Simulation summary

Crystal; Space group; Functional; Remark; Result
Ir2AgAuSn8; I4/mmm; GGA-PBEsol; -; "unit cell volume 549.5 Å³; number of formula units Z 2; volume per atom 22.90 Å³"
MgPd6Te; P4/mmm, no. 123; r2SCAN meta-GGA; -; "unit cell volume 126.6 Å³; number of atoms in the cell 8; volume per atom 15.83 Å³"
As2Ge2STe4; Cm, no. 8; GGA-PBEsol; -; "unit cell volume 470.8 Å³; number of formula units Z 2"
BiBrCaMg; R-3m, no. 166; HSE06+D3; -; "unit cell volume (hexagonal axes) 742.8 Å³; number of formula units Z 6"
chalcopyrite silver selenogallate; I-42d, no. 122; SOGGA; -; unit cell volume (Z = 4) 383.8 Å³
CaMnP2; Pnma, no. 62; r2SCAN meta-GGA; -; "unit cell volume 305.4 Å³; number of formula units Z 4"
AuPt3Zn2; P4/mmm, no. 123; r2SCAN meta-GGA; -; "unit cell volume 89.34 Å³; number of formula units Z 1"
GaN2Y; P3m1, no. 156; r2SCAN meta-GGA; -; "unit cell volume 59.38 Å³; number of formula units Z 1; volume per atom 14.85 Å³"
SnGeSSe3; P21/m; HSE06+D3; -; "unit cell volume 291.2 Å³; number of formula units Z 2"
Ba2Bi2OYb2; I4/mmm, no. 139; r2SCAN+rVV10; -; unit cell volume (Z = 2) 425.3 Å³
GeSi5Sn2; P3m1, no. 156; HSE06 hybrid DFT; -; "unit cell volume 190.5 Å³; number of formula units Z 1; volume per atom 23.82 Å³"
RbSb; P2_12_12_1, no. 19; GGA-PBEsol; -; "unit cell volume 669.0 Å³; number of formula units Z 8"
NiSi; Pmmn; optB86b-vdW; -; "unit cell volume 46.39 Å³; number of atoms in the cell 4"
B6La2Y; R-3m, no. 166; r2SCAN meta-GGA; -; "unit cell volume (hexagonal axes) 362.3 Å³; number of formula units Z 3"
Co2FeGa3In; C2/m, no. 12; HISS; doubtful; unit cell volume (14 atoms) 221.6 Å³
NaCl-type baria; -; GGA-PBE; -; "unit cell volume 173.0 Å³; number of formula units Z 4"
As3GaIn2; I-4m2, no. 119; MACE-MPA-0 (machine-learned potential); -; "unit cell volume 333.2 Å³; number of formula units Z 2"
C18H18N8NiO2; P-1, no. 2; r2SCAN+rVV10; -; "unit cell volume 452.1 Å³; number of formula units Z 1; volume per atom 9.620 Å³"
CaO6PbZr2; P4/mmm, no. 123; GGA-PBE; -; "unit cell volume 143.9 Å³; number of atoms in the cell 10; volume per atom 14.39 Å³"
ClHORa; Pnma, no. 62; r2SCAN meta-GGA; -; "unit cell volume 313.3 Å³; number of formula units Z 4"
NiO4Zn2; Imma, no. 74; GGA-PBE; -; "unit cell volume 295.1 Å³; number of atoms in the cell 28"
FeCo3Ge; Cmcm; r2SCAN meta-GGA; -; "unit cell volume 229.0 Å³; number of formula units Z 4"
LiPt2Y; I4/mmm, no. 139; DFT-LDA; -; "unit cell volume 133.0 Å³; number of atoms in the cell 8"
Ti2HfCN2; I4/mmm; PET-OMat-S (machine-learned potential); -; unit cell volume (12 atoms) 128.2 Å³
WS3; P-421m; GGA-PBE; -; unit cell volume (16 atoms) 614.7 Å³
Cu5Ni; P-6m2; MACE-MPA-0 (machine-learned potential); -; "unit cell volume 70.80 Å³; number of formula units Z 1"
CePO4; P21/c; PBE0; -; "unit cell volume 302.6 Å³; number of atoms in the cell 24; volume per atom 12.61 Å³"
AsF8Sb; P1, no. 1; r2SCAN+D4; -; unit cell volume (10 atoms) 159.9 Å³
Zn3SSe2; P-3m1; MACE-MPA-0 (machine-learned potential); -; "unit cell volume 110.1 Å³; number of formula units Z 1; volume per atom 18.35 Å³"
Ca2HgSi; Fm-3m, no. 225; HSE06 hybrid DFT; -; "unit cell volume 405.3 Å³; number of atoms in the cell 16; volume per atom 25.33 Å³"
Li2ZrF6 (dilithium hexafluorozirconate); P-31m, no. 162; r2SCAN+rVV10; -; "unit cell volume 96.93 Å³; number of atoms in the cell 9"
TiSiO4; Cmmm; GGA-PBE; -; unit cell volume (12 atoms) 112.4 Å³